Computed values

PBEsol, harmonic predicts that Pb2EuCaLi4 (P4/mmm) has an edge ratio ν_high/ν_low of the lowest-frequency vibrational band gap calculated with PBEsol (1 if no gap opens) of 2.1, a harmonic ZPVE at the GGA-PBEsol level of 35.4 meV/atom, a vibrational entropy at 298 K (PBEsol) of 278.4 J/(mol K) and a PBEsol harmonic phonon heat capacity C_V at 298 K of 181.6 J/(mol K). PET-MAD, harmonic (on a structure that the potential relaxed and DFT didn't) predicts that Al3InLa4 (Amm2) has a first phononic band gap edge ratio from a machine-learned interatomic potential (upper/lower, 1 when there is no gap) of 1.06, a zero-point vibrational energy (ZPVE) from a machine-learning interatomic potential of 24.3 meV/atom, a MLIP vibrational entropy S_vib at 298 K of 320.8 J/(mol K) and a harmonic phonon heat capacity at 298 K calculated with a machine-learned potential of 192.0 J/(mol K). PET-OMAD, quasi-harmonic to first order, at constant pressure (on a structure that the potential relaxed and DFT didn't) predicts that Al2ZnS4 (I-42m) has a constant-pressure heat capacity at room temperature from a machine-learning potential of 152.6 J/(mol K). PBEsol predicts that gamma''-Ni3Nb (I4/mmm) has an entropy at 298.15 K of 114.96 J/(mol K).